[DFT-r2SCAN] MnMo2V6 (No. 12): modulus of the manganese nuclear quadrupole coupling e²Qq/h = 4.68 MHz, highest nuclear quadrupole resonance frequency of manganese = 1.40 MHz
[DFT-r2SCAN] LaAsP4 (No. 11): modulus of the arsenic nuclear quadrupole coupling e²Qq/h = 221 MHz, highest nuclear quadrupole resonance frequency of arsenic = 113 MHz
[DFT-r2SCAN] M'-lutetium tantalate (No. 13): modulus of the tantalum nuclear quadrupole coupling e²Qq/h = 2265 MHz, highest nuclear quadrupole resonance frequency of tantalum = 484 MHz
[r2SCAN+rVV10] GaInLa2Te5 (No. 36): modulus of the gallium nuclear quadrupole coupling e²Qq/h = 5.74 MHz, highest nuclear quadrupole resonance frequency of gallium = 3.12 MHz
[DFT-r2SCAN] GaIn5Mg (No. 123): modulus of the gallium nuclear quadrupole coupling e²Qq/h = 3.76 MHz, highest nuclear quadrupole resonance frequency of gallium = 1.88 MHz
[DFT-r2SCAN] Cu2CaBaAs2 (No. 164): modulus of the calcium nuclear quadrupole coupling e²Qq/h = 0.195 MHz, highest nuclear quadrupole resonance frequency of calcium = 0.042 MHz, V_zz(Cu) = 10.1 ×10²¹ V/m², EFG asymmetry parameter η at the Cu site = 0.00, modulus of the copper nuclear quadrupole coupling e²Qq/h = 53.5 MHz, highest nuclear quadrupole resonance frequency of copper = 26.7 MHz
[DFT-r2SCAN] La2Pd6SbP (Pmmn): modulus of the antimony nuclear quadrupole coupling e²Qq/h = 83.0 MHz, highest nuclear quadrupole resonance frequency of antimony = 22.0 MHz, V_zz(P) = 0.86 ×10²¹ V/m², EFG asymmetry parameter η at the P site = 0.97
[DFT-r2SCAN] AlGaPd4Zr2 (No. 164): modulus of the gallium nuclear quadrupole coupling e²Qq/h = 45.4 MHz, highest nuclear quadrupole resonance frequency of gallium = 22.7 MHz, V_zz(Al) = 3.89 ×10²¹ V/m², EFG asymmetry parameter η at the Al site = 0.00, modulus of the aluminum nuclear quadrupole coupling e²Qq/h = 13.8 MHz, highest nuclear quadrupole resonance frequency of aluminum = 4.14 MHz